Sc2CoFeO6 in R3 was studied in RPBE (remark: other calculations of this phase find no net moment), where its net magnetic moment equals 1.0 μB/formula unit. Within DFT (LDA), Ti₂Pd₄Ni₂B in I4/mmm (remark: another spin order may be lower) is found to have a net magnetic moment of 2.07 μB/formula unit. Within DFT (LDA), VCrP₂Se₈ in C2 (remark: another spin order may be lower) is found to have a net magnetic moment of 4.83 μB/formula unit. Within DFT-PBE, modderite (cobalt arsenide) is found to have a net magnetic moment of 0.26 μB/formula unit. CeAgO in P4/nmm was studied in DFT (r2SCAN) (remark: another spin order may be lower), where its net magnetic moment equals 0.89 μB/formula unit. InTi₃N₅ in P6₃/mmc was studied in DFT (r2SCAN), where its net magnetic moment equals 0.00 μB/formula unit. zirconium orthosilicate (ZrSiO₄) in F4̄3m was studied in DFT (r2SCAN), where its net magnetic moment equals 0.00 μB/formula unit. Within r2SCAN+D4, Si3H3OBr7·H2O in P1 is found to have a net magnetic moment of 0.00 μB/formula unit. Fe₃Pt in P6₃/mmc was studied in hybrid DFT (HSE06) (remark: doubtful: the cells may be in different spin or electronic states, so their differences needn't come from the stated change), where its net magnetic moment equals 9.91 μB/formula unit. Within hybrid DFT (HSE06), Na₂CdSe₂ in Ibam is found to have a net magnetic moment of 0.00 μB/formula unit. BaSr₂NiSi₂O₈ in P3̄m1 was studied in hybrid DFT (HSE06) (remark: another spin order may be lower), where its net magnetic moment equals 2.00 μB/formula unit. In₂PbSnBi₂ in P6̄m2 was studied in DFT (r2SCAN), where its net magnetic moment equals 0.00 μB/formula unit. Within r2SCAN+rVV10, Hg₅Te₄Se in R3m is found to have a net magnetic moment of 0.00 μB/formula unit. CrAu₄ in I4/m was studied in DFT (r2SCAN), where its net magnetic moment equals 0.00 μB/formula unit. Rb₂LiNiF₆ in I4/mmm was studied in DFT (r2SCAN), where its net magnetic moment equals 0.00 μB/formula unit. Tl₂ZnVF₇ in Ima2 was studied in DFT (r2SCAN) (remark: another spin order may be lower), where its net magnetic moment equals 2.00 μB/formula unit. dipotassium oxide (K₂O) in R3̄m was studied in HSE06+D3, where its net magnetic moment equals 0.00 μB/formula unit. Within MS-PBEl, RhCu in Pm3̄m (remark: another spin order may be lower) is found to have a net magnetic moment of 1.05 μB/formula unit. Li4NiSn4O12 in P21 was studied in DFT (r2SCAN), where its net magnetic moment equals 0.00 μB/formula unit. BaSr₂NiO₄ in C2/c was studied in GAM (remark: another spin order may be lower), where its net magnetic moment equals 2.0 μB/formula unit. Within DFT (r2SCAN), ZrNb3CrN5 in R3m (remark: another spin order may be lower) is found to have a net magnetic moment of 2.46 μB/formula unit. Mn₂FeAs in F4̄3m was studied in DFT-PBEsol (remark: other calculations of this phase find no net moment), where its net magnetic moment equals 3.00 μB/formula unit. Within DFT (r2SCAN), Ba₂C₂O in P3̄m1 is found to have a net magnetic moment of 0.00 μB/formula unit. Within r2SCAN+rVV10, SrCu₂Ge₂ in I4/mmm is found to have a net magnetic moment of 0.00 μB/formula unit.